Au<sub>14</sub>GaGe (Amm2); r2SCAN meta-GGA; energy above hull 58 meV/atom; cohesive energy 3.39 eV/atom; states at Fermi level 0.25 per eV per atom; unenhanced Sommerfeld coefficient 9.4 mJ/(mol K²); density 17.2 g/cm³; formation energy with spin-orbit coupling 0.029 eV/atom
LaZn (Cmcm); r2SCAN meta-GGA; energy above hull 41 meV/atom; cohesive energy 2.99 eV/atom; states at Fermi level 0.93 per eV per atom; unenhanced Sommerfeld coefficient 4.40 mJ/(mol K²); density 6.30 g/cm³
Ca<sub>2</sub>CuIr<sub>3</sub>Si<sub>4</sub> (P-4m2); r2SCAN meta-GGA; energy above hull 87 meV/atom; cohesive energy 5.60 eV/atom; states at Fermi level 0.53 per eV per atom; unenhanced Sommerfeld coefficient 12.4 mJ/(mol K²); density 8.30 g/cm³; formation energy with spin-orbit coupling -0.782 eV/atom
AuBa<sub>2</sub>Zn<sub>7</sub> (P-4m2); r2SCAN meta-GGA; energy above hull 81 meV/atom; cohesive energy 2.05 eV/atom; states at Fermi level 0.61 per eV per atom; unenhanced Sommerfeld coefficient 14.4 mJ/(mol K²); density 6.98 g/cm³; formation energy with spin-orbit coupling -0.272 eV/atom
InY<sub>5</sub> (Cm); r2SCAN meta-GGA; energy above hull 64 meV/atom; cohesive energy 4.02 eV/atom; states at Fermi level 0.64 per eV per atom; unenhanced Sommerfeld coefficient 9.00 mJ/(mol K²); density 4.99 g/cm³
Ni<sub>2</sub>Sn<sub>4</sub>Y<sub>3</sub> (C2/m); r2SCAN meta-GGA; energy above hull 9 meV/atom; cohesive energy 4.54 eV/atom; states at Fermi level 0.51 per eV per atom; unenhanced Sommerfeld coefficient 10.80 mJ/(mol K²); density 7.01 g/cm³; formation energy with spin-orbit coupling -0.684 eV/atom
AgAsBa (P-6m2); r2SCAN+rVV10; energy above hull 26 meV/atom; cohesive energy 3.74 eV/atom; states at Fermi level 0.004 per eV per atom; unenhanced Sommerfeld coefficient 0.027 mJ/(mol K²); density 6.46 g/cm³
EuPdSn (Pnma); r2SCAN meta-GGA; energy above hull 0.0 meV/atom; cohesive energy 4.04 eV/atom; states at Fermi level 0.66 per eV per atom; unenhanced Sommerfeld coefficient 4.65 mJ/(mol K²); density 8.81 g/cm³; formation energy with spin-orbit coupling -0.861 eV/atom